Calculations on triclinic RbVO₂(IO₃)₂ (P1̄) with r²SCAN yield an electron polaron level depth (E_CBM − ε_pol) of 1.89 eV, a stabilization energy due to electron self-trapping of 0.88 eV and a depth of the self-trapped electron level on V of 1.89 eV.